Computed values

[r²SCAN+rVV10] Zr3S2Se3Te in P3m1: minimum optical phonon frequency ω_min at the Γ point (imaginary modes negative) = 20.84 1/cm
[rVV10] Ca2TeI2 in R-3m, using the Sr2TeI2 cell parameters: minimum optical phonon frequency ω_min at the Γ point (imaginary modes negative) = 41.29 1/cm
[HSE06] Au6Pd in P4/mmm: minimum optical phonon frequency ω_min at the Γ point (imaginary modes negative) = 56.35 1/cm
[HSE06] Cs2LiBiCl6 in Fm-3m: minimum optical phonon frequency ω_min at the Γ point (imaginary modes negative) = 29.77 1/cm
[PET-OMAD-S+D3(BJ) (machine-learned potential)] β-PtO2 in Pnnm, -3% uniaxial strain along [001]: minimum optical phonon frequency ω_min at the Γ point (imaginary modes negative) = 180.3 1/cm
[r2SCAN] ordered Si0.5Ge0.125Sn0.375 in R3m, ε_biax = +2% in the (0001) plane: minimum optical phonon frequency ω_min at the Γ point (imaginary modes negative) = 38.94 1/cm
[HISS] MgRh2Al in P4/mmm: minimum optical phonon frequency ω_min at the Γ point (imaginary modes negative) = 144.9 1/cm
[WC] AgH in P6_3/mmc: minimum optical phonon frequency ω_min at the Γ point (imaginary modes negative) = -1159 1/cm
[PET-MAD-S 1.6+D3(BJ) (machine-learned potential)] InAlCl6 in C2, +0.5% biaxial strain in the (001) plane: minimum optical phonon frequency ω_min at the Γ point (imaginary modes negative) = 83.01 1/cm
[r2SCAN] wurtzite CdO: minimum optical phonon frequency ω_min at the Γ point (imaginary modes negative) = 57.82 1/cm
[PET-OMat-S (machine-learned potential)] TiPd2NiGe2 in P-4m2: minimum optical phonon frequency ω_min at the Γ point (imaginary modes negative) = 31.59 1/cm
[r2SCAN] AlB4N5 in I-4, ε_biax = +4.5% in the (001) plane: minimum optical phonon frequency ω_min at the Γ point (imaginary modes negative) = 439.8 1/cm, orientation-averaged phonon thermal conductivity at 300 K = 84.67 W/(m K), phonon thermal conductivity κ_ph in the plane normal to c at 300 K = 81.99 W/(m K), κ_L,c(300 K) = 90.04 W/(m K), average lattice thermal conductivity of the isotopically pure crystal at 300 K = 90.35 W/(m K)
[PBEsol] EuGe2-type BaSi2, +1.5% (10-10) biaxial strain, out-of-plane dimension fixed: minimum optical phonon frequency ω_min at the Γ point (imaginary modes negative) = 135.2 1/cm
[PBEsol] CuSi2 in Fm-3m: minimum optical phonon frequency ω_min at the Γ point (imaginary modes negative) = 231.4 1/cm
[rev-vdW-DF2] SiAsS in P-1, +2.4% [100] uniaxial strain, lateral dimensions fixed: minimum optical phonon frequency ω_min at the Γ point (imaginary modes negative) = 106.2 1/cm
[r2SCAN] BeCdSe2 in Cm, under an applied pressure of 1 GPa: minimum optical phonon frequency ω_min at the Γ point (imaginary modes negative) = 38.31 1/cm, relative permittivity ε_r (electronic contribution, averaged over directions) = 6.159, polarization-averaged long-wavelength refractive index = 2.482
[PBEsol] Ba2Sr2Pd in P4/mmm: minimum optical phonon frequency ω_min at the Γ point (imaginary modes negative) = 36.18 1/cm, phonon-limited basal-plane resistivity at 300 K = 32.73 μΩ cm, phonon-limited electrical resistivity ρ_c at 300 K = 51.74 μΩ cm, electron-phonon coupling strength λ = 0.198, conduction-electron mean free path at 300 K = 9.684 nm
[PBEsol] Ag2ZnSnS4 in Pc, +0.75% biaxial strain in the (001) plane: minimum optical phonon frequency ω_min at the Γ point (imaginary modes negative) = 36.53 1/cm
[PET-MAD-S 1.6+D3(BJ) (machine-learned potential)] AgCuSc2Se4 in I-42m: minimum optical phonon frequency ω_min at the Γ point (imaginary modes negative) = 15.83 1/cm
[LDA] ordered Sn0.5Si0.5O2 in Pnc2: minimum optical phonon frequency ω_min at the Γ point (imaginary modes negative) = 159.0 1/cm
[PET-OMat-S (machine-learned potential)] BeMgZn2Te4 in P-42m: minimum optical phonon frequency ω_min at the Γ point (imaginary modes negative) = 54.93 1/cm
[PBEsol] InGaAl3Sb5 in Imm2: minimum optical phonon frequency ω_min at the Γ point (imaginary modes negative) = 37.81 1/cm
[PBEsol] LaMnNbO6 in P312: minimum optical phonon frequency ω_min at the Γ point (imaginary modes negative) = 70.02 1/cm
[MACE-MPA-0 (machine-learned potential)] Sc2SnO5 in Cmc21: minimum optical phonon frequency ω_min at the Γ point (imaginary modes negative) = -148.1 1/cm